Computed values

r2SCAN meta-GGA predicts that Sn (P2$_{1}$/m, #11) has an average Sn-site bond length (4 nearest neighbors) of 2.852 Å.